Calculated properties

DFT (r2SCAN) predicts that Nb4Mo2Al3C3 (C2/c, No. 15) has a convex hull distance ΔE_hull of 78 meV/atom, a cohesive energy of the solid of 6.35 eV/atom, a density of states at the Fermi level of 0.34 per eV per atom, a bare Sommerfeld coefficient of 9.7 mJ/(mol K²) and a ρ of 6.70 g cm⁻³. DFT (r2SCAN) predicts that Hf5Sn3Se (P6_3/mcm, No. 193) has a convex hull distance ΔE_hull of 0.0 meV/atom, a cohesive energy of the solid of 5.56 eV/atom, a density of states at the Fermi level of 0.32 per eV per atom, a bare Sommerfeld coefficient of 6.84 mJ/(mol K²), a ρ of 11.74 g cm⁻³ and a ΔEf with SOC of -0.660 eV/atom. PET-OMAD-S (machine-learned potential) gives MoRu2Si (P4/mmm, No. 123) a minimum optical phonon frequency ω_min at the Γ point (imaginary modes negative) of 147.4 cm⁻¹, a linear CTE α_avg (300 K) of 7.536 ×10⁻⁶ K⁻¹, a Gruneisen gamma at room temperature of 2.187, a heat capacity Cp at room temperature of 91.80 J/(mol K) and an entropy S at T = 298.15 K of 110.12 J/(mol K). DFT (r2SCAN) predicts that Y5InSn2 (I4/mcm) has a convex hull distance ΔE_hull of 62 meV/atom, a cohesive energy of the solid of 4.39 eV/atom, a density of states at the Fermi level of 0.52 per eV per atom, a bare Sommerfeld coefficient of 9.92 mJ/(mol K²), a ρ of 5.70 g cm⁻³ and a ΔEf with SOC of -0.703 eV/atom. DFT (r2SCAN) predicts that ThCuPO (P4/nmm) has a convex hull distance ΔE_hull of 0.0 meV/atom, a cohesive energy of the solid of 6.20 eV/atom, a density of states at the Fermi level of 0.03 per eV per atom, a bare Sommerfeld coefficient of 0.32 mJ/(mol K²), a ρ of 9.04 g cm⁻³ and a ΔEf with SOC of -2.181 eV/atom. PBEsol+DMFT gives CoIrIn4 (I422) a Sommerfeld coefficient γ of 11.790 mJ/(mol K²). DFT (r2SCAN) gives Sr4Pd2Zn (Cm) a convex hull distance ΔE_hull of 45 meV/atom, a cohesive energy of the solid of 2.82 eV/atom, a density of states at the Fermi level of 0.46 per eV per atom, a bare Sommerfeld coefficient of 7.63 mJ/(mol K²) and a ρ of 4.56 g cm⁻³. DFT (r2SCAN) gives MnFeGe (Pmmn, No. 59) a convex hull distance ΔE_hull of 0.0 meV/atom, a cohesive energy of the solid of 4.09 eV/atom, a density of states at the Fermi level of 0.31 per eV per atom, a bare Sommerfeld coefficient of 2.19 mJ/(mol K²) and a ρ of 7.37 g cm⁻³.